First-principles data

Formula & Space group & Case & Theory & Average transverse strain [%] \\
\hline
In3P2As & #164 & +1% uniaxial strain along [0001] & r2SCAN & -0.304 \\